First-principles data

* (10-11)-oriented rhombohedral ordered Sc2ZnIn0.5Ga0.5 surface (R-3m, rhombohedral), In-terminated, with Sc beneath: DFT-r2SCAN vacuum work function 3.91 eV